Calculated properties

Calculations on electrons in CsSrF3 (space group Pm-3m) with r2SCAN+SOC yield a Seebeck coefficient at 600 K (doping 1e+18 per cm³) of -486 μV/K, a Seebeck coefficient at 600 K (doping 1e+19 per cm³) of -291 μV/K and a Seebeck coefficient at 600 K (doping 1e+20 per cm³) of -118 μV/K.
Calculations on LiAlS<sub>2</sub> (lithium aluminum disulfide) (space group Pna2<sub>1</sub>) with r²SCAN yield an energy above hull of 0.0 meV/atom, a cohesive energy of 4.24 eV/atom and a density of 2.05 g/cm³.